{"compound": "SrAu2(CN)4", "space_group": "P4/mmm", "method": "DFT (r2SCAN)", "volume of the unit cell (Z = 1) [Å³]": 197.2}
{"compound": "monoclinic Zn2GaO6As", "space_group": "P2_1/m, monoclinic", "method": "r2SCAN+rVV10", "volume of the unit cell (Z = 4) [Å³]": 426.4, "volume per atom [Å³]": 10.66}
{"compound": "trigonal LaSiI", "space_group": "P-3m1, trigonal", "method": "r2SCAN+rVV10", "unit cell volume [Å³]": 182.8, "number of formula units Z": 2}
{"compound": "tetragonal Nb5SiAs2", "space_group": "I4/mcm, tetragonal", "method": "DFT (r2SCAN)", "conventional cell volume (Z = 4) [Å³]": 520.6}
{"compound": "tetragonal In3CuSb2Te2", "space_group": "P-4m2, tetragonal", "method": "r2SCAN+rVV10", "volume of the conventional unit cell [Å³]": 257.9, "number of atoms in the cell": 8, "volume per atom [Å³]": 32.24}
{"compound": "tetragonal TiZn2Ba2N4", "space_group": "P4_2/mcm, tetragonal", "method": "r2SCAN+rVV10", "unit cell volume (Z = 2) [Å³]": 283.3, "volume per atom [Å³]": 15.74}
{"compound": "cubic AlCr6Si", "space_group": "Pm-3, cubic", "method": "DFT-PBE", "cell volume V [Å³]": 94.24, "number of atoms in the cell": 8}
{"compound": "monoclinic Ca4PTaS8", "space_group": "C2/m, monoclinic", "method": "DFT-PBE", "conventional cell volume (Z = 2) [Å³]": 641.5}
{"compound": "orthorhombic SnZr2HfO8", "space_group": "Amm2, orthorhombic", "method": "PET-OMat-S (machine-learned potential)", "unit-cell volume (Z = 2) [Å³]": 279.1}
{"compound": "trigonal Tl6OSe2", "space_group": "P-3m1, trigonal", "method": "DFT-PBEsol", "volume of the unit cell [Å³]": 235.7, "number of atoms in the cell": 9, "volume per atom [Å³]": 26.19}
{"compound": "orthorhombic In2PdYb", "space_group": "Cmcm, orthorhombic", "method": "DFT (r2SCAN)", "unit cell volume [Å³]": 356.8, "number of atoms in the cell": 16, "volume per atom [Å³]": 22.30}
{"compound": "tetragonal PbTiSr2O6", "space_group": "P4/mmm, tetragonal", "method": "DFT-PBE", "cell volume V (10 atoms) [Å³]": 141.8}
{"compound": "half-Heusler BiCoZr", "method": "PET-OMat-S (machine-learned potential)", "cell volume [Å³]": 241.7, "number of atoms in the cell": 12}
{"compound": "TaNb", "space_group": "R-3m", "method": "SevenNet-l3i5 (machine-learned potential)", "unit-cell volume (hexagonal axes) [Å³]": 339.1, "number of formula units Z": 9}
{"compound": "monoclinic TiGe3O8", "space_group": "C2/m, monoclinic", "method": "MACE-MPA-0 (machine-learned potential)", "unit cell volume [Å³]": 238.7, "number of formula units Z": 2}
{"compound": "La3Ta2N6", "space_group": "I4/mmm", "method": "DFT (r2SCAN)", "conventional cell volume (Z = 2) [Å³]": 334.2}